Formula & Symmetry & Functional & Remark & Result \\
\hline
SnTiPb2O6 & Pmm2, orthorhombic & MACE-MPA-0 (machine-learned potential) & - & unit cell volume (Z = 1) 137.3 Å³ \\
NiAs-type MgTe & - & PBE+D3(BJ) & - & unit cell volume (Z = 2) 101.4 Å³ \\
ThCs2Cl5I & I4mm, tetragonal & PBEsol & - & unit cell volume 664.8 Å³; number of formula units Z 2 \\
Ti2MnPd2CoAl2 & P-4m2 & HSE06 & doubtful & unit cell volume (8 atoms) 110.2 Å³ \\
TlLiHPO3 & C2, monoclinic & r2SCAN+rVV10 & - & unit cell volume 377.7 Å³; number of formula units Z 4; volume per atom 13.49 Å³ \\
TiTa2W3 & P4/mmm & optPBE-vdW & - & unit cell volume 101.0 Å³; number of atoms in the cell 6 \\
AuCAs & Pm, monoclinic & r2SCAN+rVV10 & - & unit cell volume (Z = 24) 1182 Å³ \\
3R-WS2 & R3m & LDA & - & unit cell volume (hexagonal axes, 9 atoms) 152.0 Å³ \\
Li2O & Fm-3m, cubic & r2SCAN & - & unit cell volume 95.62 Å³; number of formula units Z 4; volume per atom 7.969 Å³ \\
TiBaP2O8 & P-3m1, trigonal & MACE-MPA-0 (machine-learned potential) & - & unit cell volume 176.4 Å³; number of formula units Z 1 \\
Ge3Si2C & Cm, monoclinic & PBEsol & - & unit cell volume 209.3 Å³; number of formula units Z 2 \\
HfCl4 & P2/c, monoclinic & PET-MAD-S 1.6+D3(BJ) (machine-learned potential) & - & unit cell volume 272.0 Å³; number of atoms in the cell 10; volume per atom 27.20 Å³ \\
GaMnMg2LaP4 & Cm, monoclinic & r2SCAN+rVV10 & - & unit cell volume (18 atoms) 399.6 Å³; volume per atom 22.20 Å³ \\
ordered Mg2ZrSi0.5Ge0.5N4 & P1, triclinic & SevenNet-l3i5 (machine-learned potential) & - & unit cell volume 210.2 Å³; number of atoms in the cell 16 \\
CuAuBrI & P3m1, trigonal & HSE06 & - & unit cell volume 115.3 Å³; number of formula units Z 1 \\
PdGe32Si31 & P-43m, cubic & r2SCAN & - & unit cell volume (64 atoms) 1366 Å³ \\
Al4Sr & I4/mmm, tetragonal & r2SCAN & - & unit cell volume 221.4 Å³; number of formula units Z 2 \\
V2O3 & Ibca, orthorhombic & r2SCAN+U & - & unit cell volume (Z = 16) 832.0 Å³ \\
PtK2H4 & I4/mmm, tetragonal & PET-OMat-S (machine-learned potential) & - & unit cell volume 262.3 Å³; number of atoms in the cell 14; volume per atom 18.73 Å³ \\
MnLa2Sb4 & P-4m2, tetragonal & r2SCAN+rVV10 & - & unit cell volume (Z = 1) 203.7 Å³ \\
LiMgBN2 & I-4m2 & HSE06 & - & unit cell volume (Z = 2) 125.9 Å³; volume per atom 12.59 Å³ \\
Sr3ZrHf2O9 & P4/mmm & PBEsol & - & unit cell volume 208.0 Å³; number of formula units Z 1 \\
Rb2BaBr4 & I-42d & PBE & - & unit cell volume 1056 Å³; number of formula units Z 4 \\
zinc blende AlP & - & LDA & - & unit cell volume (8 atoms) 160.7 Å³ \\
InAg3Ba2 & Cm, monoclinic & PET-OMat-S (machine-learned potential) & - & unit cell volume 363.6 Å³; number of formula units Z 2 \\
cubic perovskite KGeI3 & - & r2SCAN & - & unit cell volume (5 atoms) 206.4 Å³ \\
gamma-CuI & F-43m, cubic & PBE+U & - & unit cell volume 241.8 Å³; number of atoms in the cell 8 \\
PtSr & Pm-3m, cubic & r2SCAN & - & unit cell volume 48.98 Å³; number of atoms in the cell 2 \\
ScAsO4 & I-4, tetragonal & SevenNet-l3i5 (machine-learned potential) & - & unit cell volume 291.4 Å³; number of formula units Z 2 \\
O & C2/m, monoclinic & rev-vdW-DF2 & - & unit cell volume 189.8 Å³; number of atoms in the cell 16; volume per atom 11.86 Å³ \\
AlTi2Ge3 & Amm2, orthorhombic & r2SCAN & - & unit cell volume (Z = 2) 189.8 Å³ \\
AlAg2CaSe4 & I222, orthorhombic & PET-OMat-S (machine-learned potential) & - & unit cell volume (Z = 2) 389.0 Å³; volume per atom 24.31 Å³ \\